DFT results

r2SCAN+rVV10 gives Nb$_3$IBr$_7$ (P3m1) a unit cell volume of 305.1 Å³ and a number of formula units Z of 1. GGA-PBEsol gives ordered Ga$_{0.4}$Al$_{0.6}$N (I4/mmm) a unit cell volume of 175.1 Å³ and a number of atoms in the cell of 20.